First-principles data

formula	symmetry	system	theory	result
Mg2ZnO3	I4/mmm	-0.8% uniaxial strain along [001]	rigid-ion Morse (force field)	strain-induced change in total energy 0.472 meV per atom; axial stress under uniaxial loading (tensile positive) -2.054 GPa
Y6In3Al	P21/m	-	DFT (r2SCAN)	n(Al 3p) per atom summed over filled states 2.3; occupied Al 3p band center relative to the Fermi level -1.86 eV
IrAg2CuAl4	P3m1	-	vdW-DF	electronic density of states near the Fermi level (within about 0.2 eV) 0.224 states/eV per atom
AsBa2Ca2Li4Sb3	Cm	-	MACE-MPA-0 (machine-learned potential)	VRH shear modulus G 25.58 GPa; Hill Young's modulus E_H 62.16 GPa; highest zone-center phonon frequency of the computed cell 365.7 cm⁻¹; formation energy referenced to the P-3m1 phases of Li2BaCaAs2 and Li2BaCaSb2 10.96 meV per atom; Poisson's ratio from the Hill-averaged bulk and shear moduli 0.215; longitudinal sound velocity v_l (polycrystalline) 4.079 km/s